Q: What does r2SCAN give for tetragonal intermetallic Sr3LaPd4 [P4/mmm, #123]?
A: The imaginary part of the dielectric constant due to interband transitions at 0.5 eV is 15, the imaginary part of the dielectric constant due to interband transitions at 0.75 eV is 19, the imaginary part of the dielectric constant due to interband transitions at 1 eV is 30, the imaginary part of the dielectric constant due to interband transitions at 1.25 eV is 28, the imaginary part of the dielectric constant due to interband transitions at 1.5 eV is 25 and the imaginary part of the dielectric constant due to interband transitions at 2 eV is 14.

Task: estimate the r2SCAN+rVV10 result for Na2TlBiCl6 [R3].
Answer: atomic volume 28.2 Å3/atom

Q: What does r2SCAN give for tetragonal HfCoBN [P4/nmm, #129]?
A: The D(EF) with spin-orbit interaction is 0.48 per eV per atom and the binding energy per atom relative to free atoms (SOC included) is 6.43 eV/atom.

Q: What does PBEsol give for tetragonal intermetallic Fe2PtPdNi2 [P4/mmm, #123]?
A: The total magnetic moment per atom is 1.23 Bohr magnetons per atom.

Q: What does PBEsol give for tetragonal intermetallic Ti3Pt4 [I4/mmm, #139] (uniaxial strain ∥ [100]: -1.6%)?
A: The electronic DOS in a window of about ±0.2 eV centered on the Fermi energy is 0.804 states/eV per atom, the strain energy per atom is 0.655 meV atom⁻¹ and the axial stress under uniaxial loading (tensile positive) is -0.771 GPa.

Task: estimate the rMS-RPBEl result for tetragonal intermetallic MoIr2Zn [P4/mmm, #123].
Answer: computed electronic band gap 0.00 eV

Task: estimate the r2SCAN result for hexagonal NaMg4Os2H13 (sodium magnesium osmium hydride) [P63/mmc, #194].
Answer: average QTAIM charge of Na 0.85 e, average QTAIM charge of Mg 1.70 e, average QTAIM charge of Os -0.44 e and average QTAIM charge of H -0.52 e

Task: estimate the PET-OMAD-S (machine-learned potential) result for trigonal MgHgS2 (magnesium mercury sulfide) [P3m1, #156] (uniaxial strain ∥ [1-100]: +0.75%).
Answer: min. optical phonon freq. at Γ (imag. as negative) 20.80 1/cm

Task: estimate the r2SCAN+rVV10 result for C2/m ZnV2O6(001) on P-4m2 Ga2AsP(100) [zincblende (110)].
Answer: interface separation energy 0.54 J/m², shortest nearest-neighbour distance across the interface 1.95 angstrom and dipole potential step across the interface 0.07 eV

Task: estimate the r2SCAN+rVV10 shifted to the HSE06 gap result for monoclinic CsRbSiTe3 [C2/m, #12].
Answer: computed absorption onset relative to the band gap 0.51 eV, E_onset (direct absorption, α = 10/μm) 3.12 eV, 589 nm absorption coefficient due to k-conserving transitions 0.86 per μm and theoretical maximum power conversion efficiency of a 0.5 μm thick solar cell from direct absorption 14.7 %

Q: What does r2SCAN+rVV10 with HSE06 band edges give for Al on Zn's site in BaCaZnP2 [Cmc21]?
A: The (+/0) level relative to the valence band maximum is 1.18 eV and the donor ionization energy (+/0) is 0.02 eV.

Q: What does MACE-MPA-0 (machine-learned potential) give for rhombohedral intermetallic CoNi3Ag4 [R3m, #160]?
A: The min. optical phonon freq. at Γ (imag. as negative) is 31.96 1/cm.

Q: What does r2SCAN give for triclinic KMg3AlSi3O10(OH)2 [P1, #1]?
A: The abs(CQ) for Al is 2.17 MHz and the highest NQR transition frequency for Al is 0.650 MHz.

Q: What does r2SCAN give for tetragonal Rb2Cu2CrS4 (rubidium copper chromium sulfide) [P42/mcm, #132]?
A: The computed direct gap Eg^dir is 0.60 eV.

Task: estimate the r2SCAN result for tetragonal intermetallic Sr2Rh3PtGa4 [P-4m2, #115].
Answer: ρλ along the worst axis 32.3 ×10⁻¹⁶ Ω m²

Task: estimate the r2SCAN result for a freestanding sheet of gallium sesquitelluride.
Answer: ionisation energy 4.80 eV